Calculated properties

* Mg2Y2Pd8SnPb3 in Cm: r2SCAN average distance from Sn to its 14 nearest neighbors 3.049 Å, average distance from Pb to its 14 nearest neighbors 3.114 Å
* La2SiO5 (lanthanum monosilicate) in C2/c, H interstitial, defect formation energy minimized over growth conditions: r2SCAN with HSE06 band edges defect formation energy with E_F halfway between the VBM and CBM 0.66 eV
* Ca4PSe2Br in P2/m: HSE06 computed E_gap 1.65 eV
* VGa3 in I4/mmm: r2SCAN L* value 79, CIE 1976 a* coordinate -2, colour coordinate b* -1, C* value in CIELAB color space 2
* Sb3Se4 in C2/m: r2SCAN+rVV10 atomic volume 27.6 Å³ per atom
* calcium metagermanate perovskite in Pnma, Ge-on-Ca antisite defect: r2SCAN with HSE06 band edges (remark: further charges may be stable) photoluminescence linewidth at room temperature for recombination of a valence-band hole with the defect in charge state 0 0.69 eV
* LaCoNiAs2 in P4/nmm: r2SCAN electronic DOS at the Fermi energy 0.57 per eV per atom
* NiCu7 in Fm-3m, Cu_Ni–Ni_Cu double antisite, charge: 0: r2SCAN swap energy ΔE_swap for two nearby atoms 0.05 eV
* C14H18Au2Cl4N2 in C2/m, -0.75% biaxial strain in the (001) plane: HSE06+D3 computed direct band gap 2.705 eV, E(ε) − E(0) -0.019 meV/atom, mean in-plane stress σ_∥ (positive = tensile) -0.235 GPa
* BaCaAuAs in F-43m: r2SCAN minimum optical phonon frequency ω_min at the Γ point (imaginary modes negative) 62.52 cm^-1, κ_l,avg (300 K) 0.628 W m⁻¹ K⁻¹
* ScZrAsP in P4/mmm: r2SCAN absorption cross section per unit volume of a small sphere in water from 400 to 700 nm 13 μm²/μm³, absorption cross section per unit volume of a small sphere in water from 700 to 1350 nm 12 μm²/μm³
* LaIrIn3 in Pnma: r2SCAN atomic volume 24.1 Å³ per atom
* GdNiGa4 in Cmcm: r2SCAN largest sphere-integrated spin magnetic moment 7.07 μ_B
* Sc(10-10)/single-layer ZrNCl contact: r2SCAN+rVV10 (remark: the sheet didn't stay whole) rigid work of separation 1.17 J/m², equilibrium interlayer distance d_eq 2.28 Å, contact work function 3.67 eV, vacuum level shift on adding the 2D layer 0.749 eV
* Nb2MoO3 in P4/mmm, (001) facet: PBEsol surface energy 1.82 J/m²
* SrIrPd2Ga4 in R-3m: r2SCAN mean atoms-in-molecules (AIM) charge on Sr 1.37 e, mean atoms-in-molecules (AIM) charge on Ir -1.08 e, mean atoms-in-molecules (AIM) charge on Pd -0.72 e, mean atoms-in-molecules (AIM) charge on Ga 0.29 e